First-principles data

We ran r²SCAN, quasi-harmonic to first order, at constant pressure, with the electrons' part, if any on FeCoB2 in #119 and found that its r2SCAN-calculated heat capacity Cp at room temperature is 73.2 J/(mol K).

We ran r²SCAN, quasi-harmonic to first order, at constant pressure, with the electrons' part, if any on calcium peroxide (CaO2) in #15 and found that its r2SCAN-calculated heat capacity Cp at room temperature is 60.9 J/(mol K).

We ran r²SCAN, quasi-harmonic to first order, at constant pressure, with the electrons' part, if any on Mo2NiB2 in Immm and found that its r2SCAN-calculated heat capacity Cp at room temperature is 99.0 J/(mol K).

We ran r²SCAN, quasi-harmonic to first order, at constant pressure, with the electrons' part, if any on TiNb2C2 in #166 and found that its r2SCAN-calculated heat capacity Cp at room temperature is 95.0 J/(mol K).